Calculated properties

[r2SCAN+rVV10 shifted to the HSE06 gap] C15H19AgBrN3O (P-1, no. 2): refractive index in the long-wavelength limit = 1.74, electronic contribution to the dielectric constant = 3.03, n(589 nm) = 1.77, zero-frequency electronic birefringence Δn(0) = 0.086, birefringence at 589 nm = 0.093, Abbe number = 31
[r2SCAN shifted to the HSE06 gap] CuCsBrF2 (Cmcm, no. 63): refractive index in the long-wavelength limit = 1.86, electronic contribution to the dielectric constant = 3.45, n(589 nm) = 1.99, zero-frequency electronic birefringence Δn(0) = 0.292, birefringence at 589 nm = 0.450, optical absorption edge at 1 μm⁻¹ (direct transitions only) = 2.66 eV
[r2SCAN shifted to the HSE06 gap] K2BaCeO4 (P2/m): refractive index in the long-wavelength limit = 1.85, electronic contribution to the dielectric constant = 3.40, n(589 nm) = 1.89, zero-frequency electronic birefringence Δn(0) = 0.155, birefringence at 589 nm = 0.171, Abbe number = 28
[r2SCAN+rVV10 shifted to the HSE06 gap] TbNdBr5 (P21/m, no. 11): refractive index in the long-wavelength limit = 2.36, electronic contribution to the dielectric constant = 5.56, n(589 nm) = 2.03, zero-frequency electronic birefringence Δn(0) = 0.342, birefringence at 589 nm = 0.418, optical absorption edge at 1 μm⁻¹ (direct transitions only) = 1.09 eV
[r2SCAN+rVV10 shifted to the HSE06 gap] ScLiP2S6 (P-31c, no. 163): refractive index in the long-wavelength limit = 2.39, electronic contribution to the dielectric constant = 5.72, n(589 nm) = 2.52, zero-frequency electronic birefringence Δn(0) = 0.245, birefringence at 589 nm = 0.288, Abbe number = 14
[r2SCAN+rVV10 shifted to the HSE06 gap] GeTaF7 (P21/m, no. 11): refractive index in the long-wavelength limit = 1.69, electronic contribution to the dielectric constant = 2.84, n(589 nm) = 1.71, zero-frequency electronic birefringence Δn(0) = 0.042, birefringence at 589 nm = 0.045, Abbe number = 43
[r2SCAN shifted to the HSE06 gap] TmYO2CN2 (P3m1, no. 156): refractive index in the long-wavelength limit = 1.94, electronic contribution to the dielectric constant = 3.78, n(589 nm) = 1.98, zero-frequency electronic birefringence Δn(0) = 0.329, birefringence at 589 nm = 0.359, Abbe number = 39
[r2SCAN+U shifted to the HSE06 gap] KNiS2O8 (P-3, no. 147): refractive index in the long-wavelength limit = 2.35, electronic contribution to the dielectric constant = 5.55, zero-frequency electronic birefringence Δn(0) = 0.958, birefringence at 589 nm = 1.355, optical absorption edge at 1 μm⁻¹ (direct transitions only) = 1.24 eV, calculated energy difference ΔE (absorption onset minus band gap) = 0.09 eV
[r2SCAN+rVV10 shifted to the HSE06 gap] CaRa2Te3 (P-3m1, no. 164): refractive index in the long-wavelength limit = 2.35, electronic contribution to the dielectric constant = 5.51, n(589 nm) = 2.54, zero-frequency electronic birefringence Δn(0) = 0.021, birefringence at 589 nm = 0.039, optical absorption edge at 1 μm⁻¹ (direct transitions only) = 2.86 eV
[r2SCAN+rVV10 shifted to the HSE06 gap] ThAgLiSe3 (Cmcm, no. 63): refractive index in the long-wavelength limit = 2.64, electronic contribution to the dielectric constant = 6.98, n(589 nm) = 2.89, zero-frequency electronic birefringence Δn(0) = 0.123, birefringence at 589 nm = 0.139, optical absorption edge at 1 μm⁻¹ (direct transitions only) = 2.80 eV
[r2SCAN shifted to the HSE06 gap] Tl2AgF7 (Cmmm): refractive index in the long-wavelength limit = 1.64, electronic contribution to the dielectric constant = 2.70, n(589 nm) = 1.67, zero-frequency electronic birefringence Δn(0) = 0.043, birefringence at 589 nm = 0.048, Abbe number = 29
[r2SCAN+rVV10 shifted to the HSE06 gap] AgRb2H3 (Fmmm, no. 69): refractive index in the long-wavelength limit = 1.71, electronic contribution to the dielectric constant = 2.92, n(589 nm) = 1.79, zero-frequency electronic birefringence Δn(0) = 0.032, birefringence at 589 nm = 0.045, optical absorption edge at 1 μm⁻¹ (direct transitions only) = 3.05 eV
[r2SCAN+U+rVV10 shifted to the HSE06 gap] CsRb2WCl8 (P-1): refractive index in the long-wavelength limit = 1.90, electronic contribution to the dielectric constant = 3.60, n(589 nm) = 1.99, zero-frequency electronic birefringence Δn(0) = 0.062, birefringence at 589 nm = 0.116, optical absorption edge at 1 μm⁻¹ (direct transitions only) = 1.49 eV
[r2SCAN shifted to the HSE06 gap] Bi2Ti3P6O24 (R3, no. 146): refractive index in the long-wavelength limit = 1.88, electronic contribution to the dielectric constant = 3.55, n(589 nm) = 1.94, zero-frequency electronic birefringence Δn(0) = 0.011, birefringence at 589 nm = 0.011, Abbe number = 23
[r2SCAN shifted to the HSE06 gap] monoclinic CuF2: refractive index in the long-wavelength limit = 1.62, electronic contribution to the dielectric constant = 2.62, n(589 nm) = 1.64, zero-frequency electronic birefringence Δn(0) = 0.115, birefringence at 589 nm = 0.125, Abbe number = 32
[r2SCAN+rVV10 shifted to the HSE06 gap] GaTeSe2 (Pm, no. 6): refractive index in the long-wavelength limit = 3.16, electronic contribution to the dielectric constant = 9.97, n(589 nm) = 3.94, zero-frequency electronic birefringence Δn(0) = 0.257, birefringence at 589 nm = 0.538, optical absorption edge at 1 μm⁻¹ (direct transitions only) = 1.56 eV